Computed values

When the (01-12) surface of Bi4In2S9 (space group P-3c1) (ending in S over 2 S) is calculated with r2SCAN+rVV10, the isotropic part of the surface stress tensor (positive for tension) is 0.2 N/m.
When the (110) HfZr3O surface (space group Pm-3m) (outermost layer a half-occupied layer of Zr, subsurface HfZrO) is calculated with DFT-r2SCAN, the isotropic part of the surface stress tensor (positive for tension) is 1.5 N/m.